{"formula": "LaAs2", "sg": "P21/c, #14", "xc": "r2SCAN+rVV10 shifted to the HSE06 gap", "computed onset–gap separation (E_onset − E_gap) [eV]": 0.84, "energy at which direct absorption first reaches 10 per micrometre [eV]": 1.52, "direct absorption coefficient at 589 nm [per μm]": 25, "limiting efficiency of a 0.5-micrometre-thick solar cell based on the direct absorption spectrum [%]": 5.1}
{"formula": "NbSbP2O10", "sg": "P4mm", "xc": "AK13", "relative permittivity εr (electronic contribution, averaged over directions)": 3.622, "n∞ (orientational average)": 1.903, "extraordinary minus ordinary refractive index": 0.010}
{"formula": "YbSr2I6", "sg": "P-31m, #162", "xc": "r2SCAN+rVV10", "computed band-gap energy [eV]": 1.13}
{"formula": "KVS2O8", "sg": "R-3, #148", "xc": "hybrid DFT (HSE06)", "maximum absolute local magnetic moment on V (atomic-sphere integration) [μB]": 1.58}
{"formula": "Rb2BaOsO6", "sg": "R-3", "xc": "DFT (r2SCAN)", "per-atom electron population of the occupied O(2p) states": 4.9, "centre of gravity of the occupied O 2p states with respect to the top of the valence band [eV]": -1.86}
{"formula": "Pd2NiNb3Ti6", "sg": "Cmmm, #65", "case": "applied [100]–[001] shear of +3.38%", "xc": "DFT (r2SCAN)", "lowest zone-centre optic mode frequency (negative when imaginary) [cm-1]": 80.86}
{"formula": "Ta9Ba8O27", "sg": "P4/mmm, #123", "case": "(310) surface plane", "xc": "DFT (r2SCAN)", "surface energy γ [J/m²]": 1.27}
{"formula": "Pt4Pd4Ta", "sg": "I4/mmm, #139", "xc": "DFT (r2SCAN)", "size of the Pd NMR quadrupolar coupling CQ [MHz]": 64.1, "highest ν_NQR(Pd) [MHz]": 18.6}
{"formula": "Mg2Ni3Rh", "sg": "R-3m", "xc": "DFT (r2SCAN)", "electric field gradient Vzz at Mg [×10²¹ V/m²]": 0.59, "EFG asymmetry (Mg)": 0.00, "size of the Mg NMR quadrupolar coupling CQ [MHz]": 2.84, "highest ν_NQR(Mg) [MHz]": 0.852, "electric field gradient Vzz at Ni [×10²¹ V/m²]": -1.09, "EFG asymmetry (Ni)": 0.99}
{"formula": "CaNi2O4", "sg": "P2/c", "xc": "r2SCAN+U shifted to the HSE06 gap", "computed onset–gap separation (E_onset − E_gap) [eV]": 0.22, "energy at which direct absorption first reaches 10 per micrometre [eV]": 2.77, "direct absorption coefficient at 589 nm [per μm]": 0.00, "limiting efficiency of a 0.5-micrometre-thick solar cell based on the direct absorption spectrum [%]": 13.3}
{"formula": "InBiCa2O6", "sg": "P21/c, #14", "xc": "DFT (r2SCAN)", "remark": "without LO-TO splitting", "highest optical phonon frequency at Γ [cm-1]": 647}
{"formula": "single-layer antimonene/HfTe2 interface", "xc": "r2SCAN+rVV10", "unrelaxed W_sep [J/m²]": 0.236, "out-of-plane spacing between the 2D layer and the electrode [angstrom]": 3.55, "work function Φ of the contact [eV]": 4.88, "ΔE_vac on adding the sheet [eV]": -0.0312}